Task: estimate the r2SCAN+rVV10 result for intermetallic BaAu<sub>4</sub>Bi<sub>2</sub> in #139.
Answer: absorption of a small sphere in water (400 to 700 nm) 18 μm²/μm³ and absorption of a small sphere in water (700 to 1350 nm) 5.6 μm²/μm³

Q: What does r2SCAN give for neodymium cobalt boride (Nd<sub>5</sub>Co<sub>19</sub>B<sub>6</sub>) in #191?
A: The absorption of a small sphere in water (400 to 700 nm) is 14 μm²/μm³ and the absorption of a small sphere in water (700 to 1350 nm) is 4.2 μm²/μm³.

Q: What does r2SCAN give for intermetallic MgAl<sub>7</sub> in #225?
A: The absorption of a small sphere in water (400 to 700 nm) is 3.2 μm²/μm³ and the absorption of a small sphere in water (700 to 1350 nm) is 1.2 μm²/μm³.

Task: estimate the r2SCAN result for LaNiRhGe2 in I-4m2.
Answer: absorption of a small sphere in water (400 to 700 nm) 18 μm²/μm³ and absorption of a small sphere in water (700 to 1350 nm) 8.3 μm²/μm³

Q: What does r2SCAN+rVV10 give for silver tin telluride (Ag<sub>4</sub>Sn<sub>3</sub>Te<sub>8</sub>) in #166?
A: The absorption of a small sphere in water (400 to 700 nm) is 7.4 μm²/μm³ and the absorption of a small sphere in water (700 to 1350 nm) is 7.4 μm²/μm³.

Task: estimate the r2SCAN result for lanthanum rhodium silicide (La<sub>2</sub>RhSi) in #11.
Answer: absorption of a small sphere in water (400 to 700 nm) 15 μm²/μm³ and absorption of a small sphere in water (700 to 1350 nm) 6.0 μm²/μm³

Task: estimate the r2SCAN result for lithium yttrium platinum germanide (LiYPtGe<sub>2</sub>) in #119.
Answer: absorption of a small sphere in water (400 to 700 nm) 18 μm²/μm³ and absorption of a small sphere in water (700 to 1350 nm) 7.1 μm²/μm³

Q: What does r2SCAN give for Au3Sb2 in P-3m1?
A: The absorption of a small sphere in water (400 to 700 nm) is 10 μm²/μm³ and the absorption of a small sphere in water (700 to 1350 nm) is 2.8 μm²/μm³.